Calculated properties

Within HSE06, CsAlP<sub>2</sub>Se<sub>2</sub>S<sub>5</sub> in C2, #5 is found to have a calculated electronic band gap of 3.0 eV.